We ran r²SCAN on GaTi₇N₂ (space group Fm3̄m) and found that its ρ_calc is 5.11 g/cm^3.